Q: What does DFT-PBEsol give for spinel MnCr₂S₄?
A: The cell volume V (56 atoms) is 958.2 Å³ and the volume per atom is 17.11 Å³.

Task: estimate the DFT-r2SCAN result for ZrSn₅Ga₂O₂ [Amm2].
Answer: unit cell volume (20 atoms) 412.5 Å³ and volume per atom 20.63 Å³

Task: estimate the MACE-MPA-0 (machine-learned potential) result for DyCu₂Pb [Fm-3m].
Answer: unit cell volume 312.6 Å³ and number of formula units Z 4

Task: estimate the vdW-DF3-opt1 result for V₂Se [P4/nmm].
Answer: conventional cell volume (Z = 2) 93.07 Å³

Task: estimate the DFT-r2SCAN result for K2TaCl6 [Fm-3m].
Answer: volume of the unit cell (Z = 4) 961.4 Å³

Q: What does PET-MAD-S 1.6 (machine-learned potential) give for Mg₂Cd₃Te₅ [R3m]?
A: The unit cell volume (hexagonal axes) is 1037 Å³ and the number of formula units Z is 3.

Q: What does r²SCAN+rVV10 give for Ba₂HfP₂S [P-3m1]?
A: The unit cell volume is 160.5 Å³ and the number of atoms in the cell is 6.

Q: What does PET-OMat-S (machine-learned potential) give for Co₃PdSi₄ [R3]?
A: The unit-cell volume (hexagonal axes) is 280.5 Å³ and the number of formula units Z is 3.